First-principles data

When monoclinic CsCl2 (C2/m, no. 12) is calculated with HISS, the cell volume is 515.1 Å³ and the number of atoms in the cell is 12.
We ran r2SCAN meta-GGA on tetragonal Ba2TiO4 (I4/mmm, no. 139) and found that its unit cell volume is 214.2 Å³ and its number of formula units Z is 2.
When β-SrSi2 (I41/amd, no. 141) is calculated with r2SCAN meta-GGA, the volume of the unit cell is 273.2 Å³, the number of formula units Z is 4 and the volume per atom is 22.77 Å³.
When monoclinic Sr3WS6 (C2/m, no. 12) is calculated with GGA-PBEsol, the cell volume is 495.7 Å³ and the number of atoms in the cell is 20.
When PdPt14Ga (Amm2) is calculated with r2SCAN meta-GGA, the unit cell volume is 487.0 Å³ and the number of atoms in the cell is 32.
When half-Heusler TaRuSb is calculated with PET-MAD-S 1.6+D3(BJ) (machine-learned potential), the unit cell volume is 228.8 Å³, the number of atoms in the cell is 12 and the volume per atom is 19.06 Å³.
We ran r2SCAN meta-GGA on tetragonal Mn2AlGe (I4mm, no. 107) and found that its unit cell volume (8 atoms) is 124.3 Å³.
When orthorhombic SrTm2O4 (Pnma, no. 62) is calculated with r2SCAN meta-GGA, the unit cell volume is 391.4 Å³ and the number of formula units Z is 4.
We ran r2SCAN meta-GGA on cubic Ti2MoCu (Fm-3m, no. 225) and found that its unit cell volume is 238.9 Å³ and its number of atoms in the cell is 16.
When tetragonal SiPb (I-4m2, no. 119) is calculated with SevenNet-l3i5 (machine-learned potential), the cell volume (4 atoms) is 102.3 Å³.
When monoclinic Na2SeS3 (P21/c, no. 14) is calculated with r2SCAN meta-GGA, the unit cell volume is 578.6 Å³ and the number of atoms in the cell is 24.
We ran r2SCAN meta-GGA on orthorhombic La3Ir3Zn2 (Cmcm, no. 63) and found that its unit cell volume (Z = 4) is 705.6 Å³.
When one-dimensional long-period superstructure PdCu3 (P4/mmm, no. 123) is calculated with MEAM (force field), the cell volume is 336.9 Å³ and the number of atoms in the cell is 28.
We ran r2SCAN+rVV10 on La6PtSb2 (P-62m) and found that its unit-cell volume is 281.3 Å³ and its number of atoms in the cell is 9.
We ran GGA-PBEsol on orthorhombic HfSnSe4 (Cmmm, no. 65) and found that its volume of the unit cell is 315.1 Å³ and its number of formula units Z is 2.
We ran GGA-PBEsol on CoOsAl2 (P4/mmm) and found that its unit cell volume is 50.16 Å³, its number of formula units Z is 1 and its volume per atom is 12.54 Å³.
When monoclinic Cu2Zn2O3 (C2, no. 5) is calculated with r2SCAN meta-GGA, the unit cell volume (Z = 22) is 1839 Å³.
We ran GGA-PBEsol on trigonal ScBN2 (P3m1, no. 156) and found that its conventional cell volume (Z = 1) is 39.84 Å³.
We ran r2SCAN meta-GGA on cubic MgIrCuIn (F-43m, no. 216) and found that its conventional cell volume is 252.8 Å³ and its number of atoms in the cell is 16.
When Ag2InGaO4 (P-3m1) is calculated with r2SCAN+D4, the unit cell volume is 106.0 Å³ and the number of atoms in the cell is 8.
We ran r2SCAN+rVV10+SOC on tetragonal Hf2Sn (I4/mcm, no. 140) and found that its unit cell volume (12 atoms) is 261.5 Å³.
When orthorhombic Nb2WTa2 (Fmm2, no. 42) is calculated with GGA-PBE, the cell volume is 353.9 Å³, the number of formula units Z is 4 and the volume per atom is 17.70 Å³.
When rhombohedral C5Ge2Si3 (R3m, no. 160) is calculated with DFT-LDA, the unit-cell volume (hexagonal axes, 30 atoms) is 328.6 Å³.
When orthorhombic Mg6GaSn2 (Immm, no. 71) is calculated with r2SCAN meta-GGA, the unit cell volume is 443.3 Å³, the number of formula units Z is 2 and the volume per atom is 24.63 Å³.